Computed values

With r2SCAN+D3(BJ), we obtain for Ge4 Hf1 V6 Zr1 in Amm2, #38 ((001) biaxial strain, ε∥ = +2.4%, ε⊥ = 0) (remark: doubtful: the average over energy may be far from the value at the Fermi level itself, and can even change the other way) a density of states within about 0.4 eV of the Fermi energy of 0.533 states/eV per atom.
With PBEsol, we obtain for Al3 In2 La3 Mg1 Y3 in Imm2, #44 a density of states within about 0.4 eV of the Fermi energy of 0.603 states/eV per atom, a shear modulus (VRH average) of 31.59 GPa, a VRH-averaged elastic modulus E of 79.96 GPa, a frequency of the highest optical mode at Γ in the computed cell of 227.2 cm⁻¹, a mixing enthalpy with respect to F4̄3m LaYInAl and F4̄3m LaYMgAl of -2.739 meV/atom and a Poisson's ratio from the Hill-averaged bulk and shear moduli of 0.266.
Calculations on Pt3 S3 Se5 Sn1 in Pm, #6 (+1% (001) biaxial strain) with rev-vdW-DF2 yield a density of states within about 0.4 eV of the Fermi energy of 0.215 states/eV per atom, a strain energy of 1.886 meV/atom and a mean in-plane normal stress in the tension-positive convention of 1.365 GPa.
Calculations on Sn substituting for Ta (site 2 of 3) in Ta5Rh in P4/mmm (1 in 20) with r2SCAN yield a density of states within about 0.4 eV of the Fermi energy of 0.757 states/eV per atom.
Calculations on a Ru atom occupying a Co lattice site (next to 8 Co and 4 Cu) in Co5 Cu2 Ni1 in Pmm2, #25 (substituted fraction x = 1/20) with HISS yield a density of states within about 0.4 eV of the Fermi energy of 0.205 states/eV per atom, a DOS spin polarization near EF of 3.83 % and a maximum atom-resolved spin moment of 2.237 μ_B.
Calculations on an O atom occupying a C lattice site (site 4 of 6) in Al1 C3 Ta2 Ti2 in P3m1, #156 (16.7% O doping) with TASK yield a density of states within about 0.4 eV of the Fermi energy of 0.306 states/eV per atom.
With PBEsol, we obtain for a Mg atom occupying a Sn lattice site in Heusler MnCo₂Sn (substituted fraction x = 1/8) a density of states within about 0.4 eV of the Fermi energy of 0.525 states/eV per atom, a DOS spin polarization near EF of 47.95 %, a net spin magnetization integrated over the cell of 38.31 μ_B and a maximum atom-resolved spin moment of 3.103 μ_B.
With r2SCAN-L, we obtain for a neutral Si interstitial in Ca2Al3Si4 in P21 (36-atom cell) a density of states within about 0.4 eV of the Fermi energy of 0.376 states/eV per atom.
With r2SCAN+SOC, we obtain for Y substituting for Zr in ZrMoAl6 in P4/mmm (1 in 4) a density of states within about 0.4 eV of the Fermi energy of 0.331 states/eV per atom.
With LDA, we obtain for hexagonal CuS a density of states within about 0.4 eV of the Fermi energy of 0.327 states/eV per atom.
With r2SCAN+D3(BJ), we obtain for SrYAlGa3 in R3m a density of states within about 0.4 eV of the Fermi energy of 0.447 states/eV per atom and a mixing enthalpy with respect to F4̄3m SrYAl₄ and F4̄3m SrYGa₄ of -11.44 meV/atom.
Calculations on Co1 Fe1 Pd4 in P2₁/m, #11 with HSE06 yield a density of states within about 0.4 eV of the Fermi energy of 0.374 states/eV per atom, a DOS spin polarization near EF of -36.30 % and a maximum atom-resolved spin moment of 3.648 μ_B.
Calculations on a Co atom occupying a Cu lattice site in Cu2 Pd3 W1 in P4/mmm, #123 (substituted fraction x = 1/8) with PBEsol yield a density of states within about 0.4 eV of the Fermi energy of 0.719 states/eV per atom, a DOS spin polarization near EF of -19.22 %, a net spin magnetization integrated over the cell of 2.754 μ_B and a maximum atom-resolved spin moment of 2.045 μ_B.
Calculations on Hf2 Nb1 O8 Sn1 in Cmm2, #35 with LAK yield a density of states within about 0.4 eV of the Fermi energy of 0.238 states/eV per atom.
With PBEsol, we obtain for MoNi5 in P-62m a density of states within about 0.4 eV of the Fermi energy of 1.137 states/eV per atom.
Calculations on CoNi7Si2Ge2 in Pm (at 15 GPa) with TM yield a density of states within about 0.4 eV of the Fermi energy of 0.440 states/eV per atom.